Crystal & Space group & Case & Theory & Remark & Result \\
\hline
Ca5Ga & P4/mmm & - & DFT-r2SCAN & - & ρ$_{ab}$ (phonon-limited, 300 K) 20.49 μΩ cm; phonon contribution to the c-axis resistivity at room temperature 17.24 μΩ cm; EPC constant λ 0.210; electron mean free path λ (300 K) 13.48 nm \\
rubidium thallium cadmium selenide RbTlCdSe$_{2}$ & C2/m, monoclinic & As$_{\mathrm{Se}}$ center (3-fold site), 1/12 substitution & DFT-r2SCAN & doubtful & lattice parameter along the a axis 17.82 Å; lattice parameter c 9.850 Å; volume change per atom -0.589 % \\
Ca-Ag-In compound Ca$_{4}$AgIn & P2$_{1}$/m, monoclinic & - & DFT-r2SCAN & - & first-neighbor distance r(Ca–Ag) 2.99 Å; first-neighbor distance r(Ca–In) 3.16 Å \\
Fe2Pt8Au & C2/m & - & DFT-r2SCAN & - & size of the spin moment per iron atom with spin-orbit interaction included 3.46 Bohr magnetons; size of the spin moment per platinum atom with spin-orbit interaction included 0.28 Bohr magnetons; net spin magnetisation including spin-orbit coupling 8.98 μB per formula unit \\
C$_{13}$H$_{11}$NO & P$\bar{1}$, triclinic & - & r²SCAN+rVV10 & - & electron density-of-states effective mass 9.5 mₑ; conduction band effective density of states N$_{c}$ at room temperature 7.3e+20 cm⁻³; CB1–CB2 separation 0.01 eV; hole effective mass 9.0 mₑ; m$_{h}$* (DOS) 7.6 mₑ; N$_{v}$ at room temperature 5.2e+20 cm⁻³ \\
In$_{2}$Ge$_{2}$O$_{7}$(010) with a CoSi$_{2}$(111) overlayer & - & - & r²SCAN+rVV10 & this method failed a lab check: work of separation & work of separation per unit area 1.85 J/m² \\
Sr2NiTaO6 & I4/m & - & r²SCAN+U & - & C$_{16}$ 11.6 GPa \\
ordered Ge$_{0.75}$Si$_{0.25}$ & Pmma, orthorhombic & under biaxial strain of +1.5% in the (010) plane & DFT-PBEsol & without LO-TO splitting & highest Γ-point phonon frequency 386 cm^-1 \\